Q: What does HSE03 give for WCrO4 in Cmmm (remark: not the ground state)?
A: The net magnetic moment is 3.14 μB per formula unit.

Q: What does r2SCAN give for Th2TiWN6 in R3?
A: The total magnetic moment per formula unit is 0.00 Bohr magnetons.

Task: estimate the r2SCAN result for Ba4Ru6O19 in I23.
Answer: magnetic moment per formula unit 0.00 μB

Task: estimate the r2SCAN result for Sm3ErO6 in R-3 (remark: 4f moments left out).
Answer: total moment μ_tot 0.00 μB per formula unit